Zn3BeS4 in P-43m, +1.6% uniaxial strain along [001], other dimensions held | PET-OMat-S (machine-learned potential) | E(ε) − E(0): 1.663 meV atom⁻¹ | σ (uniaxial, tension positive): 1.735 GPa
Li2Si3O7 in Pbcm, +0.8% uniaxial strain along [100] | DFT (PBEsol) | E(ε) − E(0): 0.198 meV atom⁻¹ | σ (uniaxial, tension positive): 0.661 GPa
CsICl6 in R-3, -4.5% biaxial strain in the (0001) plane | PET-MAD-S 1.6 (machine-learned potential) | E(ε) − E(0): 9.845 meV atom⁻¹ | average in-plane stress (tensile positive): -1.286 GPa
VCsS2 in C2/c, -2% uniaxial strain along [010] | SevenNet-l3i5 (machine-learned potential) | E(ε) − E(0): 0.556 meV atom⁻¹ | σ (uniaxial, tension positive): -0.283 GPa
Chevrel-phase Mo3S4, -2.25% uniaxial strain along [1-100] | BEEF-vdW | E(ε) − E(0): 2.250 meV atom⁻¹ | σ (uniaxial, tension positive): -1.508 GPa
GaZnF5 in Immm, +3% uniaxial strain along [100] | hybrid DFT (HSE06) (remark: doubtful: two programs disagree under PBEsol) | E(ε) − E(0): 6.051 meV atom⁻¹
epsilon-FeSi in P213, +2% biaxial strain in the (001) plane | PET-MAD-S 1.6 (machine-learned potential) | E(ε) − E(0): 10.21 meV atom⁻¹ | average in-plane stress (tensile positive): 7.366 GPa
Ag2BaSiSe2Te2 in Fmm2, +3% uniaxial strain along [001] | DFT (r2SCAN) | E(ε) − E(0): 1.745 meV atom⁻¹ | σ (uniaxial, tension positive): 0.640 GPa
Ni4Mn3Co in P4/mmm, +2.4% uniaxial strain along [110] | MEAM (force field) (remark: not the ground state) | E(ε) − E(0): 2.685 meV atom⁻¹ | σ (uniaxial, tension positive): 3.144 GPa
ordered ZnS0.25Se0.75 in Amm2, -1% uniaxial strain along [010] | PET-OMat-S (machine-learned potential) | E(ε) − E(0): 0.537 meV atom⁻¹ | σ (uniaxial, tension positive): -0.778 GPa
GaZn2NaO4 in I-42m, +2% biaxial strain in the (110) plane, other dimensions held | CHGNet 0.3.0 (machine-learned potential) | E(ε) − E(0): 6.595 meV atom⁻¹ | average in-plane stress (tensile positive): 3.872 GPa
Sb4Te3 in R-3m, -4.5% uniaxial strain along [11-20], other dimensions held | LDA+SOC | E(ε) − E(0): 17.38 meV atom⁻¹ | σ (uniaxial, tension positive): -4.206 GPa
ordered Ga0.8Al0.2Sb in Cm, -0.8% biaxial strain in the (11-20) plane | PET-MAD-S 1.6 (machine-learned potential) | E(ε) − E(0): 1.231 meV atom⁻¹ | average in-plane stress (tensile positive): -0.844 GPa
ZrSe2I2 in C2/m, +2% biaxial strain in the (001) plane, other dimensions held | r2SCAN+D3(BJ)-ATM | E(ε) − E(0): 5.651 meV atom⁻¹ | average in-plane stress (tensile positive): 1.315 GPa
ordered Si0.5Ge0.5 in Imm2, -0.8% biaxial strain in the (001) plane | DFT-LDA | E(ε) − E(0): 1.412 meV atom⁻¹ | average in-plane stress (tensile positive): -1.247 GPa
SnIn2CaO6 in R3, +1.5% biaxial strain in the (10-10) plane | DFT-LDA | E(ε) − E(0): 3.981 meV atom⁻¹ | average in-plane stress (tensile positive): 3.276 GPa
GaBNP in P3m1, -1.5% biaxial strain in the (10-10) plane | rev-vdW-DF2 | E(ε) − E(0): 7.290 meV atom⁻¹ | average in-plane stress (tensile positive): -6.504 GPa
ordered ZnS0.2Te0.8 in R3m, +1.12% shear strain between [11-20] and [0001] | DFT (r2SCAN) | E(ε) − E(0): 0.240 meV atom⁻¹ | stress in shear: 0.257 GPa
PbGe3SSe3 in Cm, -2.25% uniaxial strain along [010] | MACE-MPA-0 (machine-learned potential) | E(ε) − E(0): 1.483 meV atom⁻¹ | σ (uniaxial, tension positive): -0.837 GPa
Ti2Ta2Nb2C3 in C2/m, +1.5% uniaxial strain along [100] | SevenNet-0 (machine-learned potential) | E(ε) − E(0): 1.406 meV atom⁻¹ | σ (uniaxial, tension positive): 2.182 GPa
SnSr2O4 in P42/ncm, +1% uniaxial strain along [001], other dimensions held | rigid-ion Morse (force field) (remark: doubtful) | E(ε) − E(0): 0.898 meV atom⁻¹ | σ (uniaxial, tension positive): 1.891 GPa
TiHfGe in P-62m, -1% uniaxial strain along [11-20] | PET-MAD-S 1.6 (machine-learned potential) | E(ε) − E(0): 0.806 meV atom⁻¹ | σ (uniaxial, tension positive): -1.518 GPa
ordered Cs0.5Rb0.5VN2 in F-43m, -2.4% biaxial strain in the (001) plane | PET-OMat-S (machine-learned potential) | E(ε) − E(0): 7.029 meV atom⁻¹ | average in-plane stress (tensile positive): -2.592 GPa
zinc-blende ZnSe in F-43m, +3.38% shear strain between [110] and [001] | Stillinger-Weber (force field) | E(ε) − E(0): 2.477 meV atom⁻¹ | stress in shear: 1.040 GPa